First-principles data

Ba3GdTiS6 [R-3c], 155Gd Mössbauer resonance by r2SCAN+rVV10 -> Gd IS (vs. SmPd3 source) 0.51 mm/s, quadrupolar coupling constant at the Gd nucleus -9.34 mm/s, Vzz(Gd) -21.2 ×10²¹ V/m², ηQ(Gd) 0.00
RbGdBeF6 [P2_1/m], 155Gd Mössbauer resonance by DFT-r2SCAN -> Gd IS (vs. SmPd3 source) 0.61 mm/s, quadrupolar coupling constant at the Gd nucleus 3.47 mm/s, Vzz(Gd) 7.87 ×10²¹ V/m², ηQ(Gd) 0.63